| Compound | Space group | Method | Lattice vibrational entropy at 50 K [J/(mol K)] | Lattice vibrational entropy at 100 K [J/(mol K)] | Lattice vibrational entropy at 200 K [J/(mol K)] | Lattice vibrational entropy at 298 K [J/(mol K)] | Lattice vibrational entropy at 600 K [J/(mol K)] | Lattice vibrational entropy at 1000 K [J/(mol K)] | measured |
|---|---|---|---|---|---|---|---|---|---|
| FFeO$_{3}$Te | P2$_{1}$/c, no. 14 | r2SCAN+U | 9.6 | 33.6 | 84.6 | 127.2 | 218.4 | 291.6 | - |
| BaCu$_{2}$O$_{4}$ | I4$_{1}$/a, no. 88 | r²SCAN | 12.6 | 42.0 | 100.8 | 150.5 | 256.2 | 341.6 | - |
| Br$_{3}$RhTe$_{6}$ | R-3c, no. 167 | r2SCAN+rVV10 | 85 | 196 | 347 | 443 | 614 | 741 | - |
| δ-manganese orthogermanate (Mn2GeO4) | - | r2SCAN+U | 4.9 | 25.9 | 79.8 | 128.8 | 234.5 | 319.9 | - |
| LaMg$_{2}$Pd | Cmcm, no. 63 | r²SCAN | 21.2 | 58.0 | 113.6 | 150.8 | 218.4 | 269.2 | - |
| TmCsSiS4 | P2_12_12_1 | r2SCAN+rVV10 | 34.3 | 85.4 | 166.6 | 224.7 | 338.8 | 425.6 | - |
| C$_{3}$Mo$_{2}$Ta$_{2}$ | C2/m, no. 12 | r²SCAN | 9.1 | 40.6 | 99.4 | 146.3 | 249.9 | 333.9 | - |
| BaPd$_{2}$S$_{4}$ | P2$_{1}$/m, no. 11 | r²SCAN | 28.0 | 77.0 | 160.3 | 219.8 | 335.3 | 423.5 | - |
| ZnSeO3 | Pbca | r²SCAN | 10.0 | 32.5 | 76.0 | 110.5 | 185.5 | 246.0 | ZnSeO3 (phase not stated): standard entropy = 23.5 cal/(mol K) (298 K) |
| FeLaSi | P4/nmm, no. 129 | r²SCAN | 11.7 | 35.4 | 73.8 | 100.5 | 150.6 | 188.4 | - |
| AlBaInTe$_{4}$ | P4/nbm, no. 125 | r2SCAN+rVV10 | 63.7 | 141.4 | 244.3 | 310.1 | 429.8 | 518.0 | - |
| Mg$_{2}$O$_{8}$P$_{2}$Sr | P-3, no. 147 | r²SCAN | 22 | 70 | 160 | 237 | 412 | 563 | - |
| B11 AgZr | P4/nmm, no. 129 | r²SCAN | 8.8 | 28.2 | 57.4 | 76.2 | 110.4 | 135.6 | - |
| BSc$_{3}$Sn | Pm-3m, no. 221 | r²SCAN | 11.0 | 41.5 | 96.5 | 137.5 | 217.5 | 280.0 | - |
| Co(CH$_{4}$N$_{2}$S)$_{2}$(SCN)$_{2}$ | P-1, no. 2 | r2SCAN+rVV10 | 39 | 115 | 251 | 361 | 610 | 835 | - |
| AuLaSSe$_{2}$Sr | Cmcm, no. 63 | r2SCAN+rVV10 | 48.6 | 112.2 | 200.4 | 257.4 | 360.0 | 435.6 | - |